Crystal  Space group  Theory  Result
tetragonal Ga3CuAs2Se2  P-4m2  PET-OMAD-S (machine-learned potential)  min. optical phonon freq. at Γ (imag. as negative) 57.25 1/cm; αV/3 (300 K) 7.797 ppm/°C; average Grüneisen parameter at 300 K 0.857; Cp(300 K) 189.12 J/(mol K); 298.15 K entropy 282.72 J/(mol K)
tetragonal Ag2BaS2  I4/mmm  DFT-r2SCAN  min. optical phonon freq. at Γ (imag. as negative) 39.23 1/cm; basal-plane linear expansion coefficient α⊥ at 300 K 26.87 ppm/°C; average Grüneisen parameter at 300 K 2.490; Cp(300 K) 126.70 J/(mol K); 298.15 K entropy 218.95 J/(mol K)